r²SCAN+SOC predicts that SrCaSi (Pnma) (remark: The undoped crystal's own electrons and holes change the coefficient by 10 μV/K or more up to 10¹⁸ per cm³ at 600 K and up to 10¹⁹ at 900 K, and the second set's often at heavier doping and lower temperature too. Those values, of which some even have their sign reversed, hang on the gap, and on giving electrons and holes the same relaxation time. r2SCAN usually makes a gap too narrow) has a thermopower S (undoped, T = 600 K) of -326 μV/K and a thermopower S (undoped, T = 900 K) of -262 μV/K.
HSE06 predicts that corundum-type S₃Yb₂ has a maximum absolute local magnetic moment on Yb (atomic-sphere integration) of 0.98 μ_B.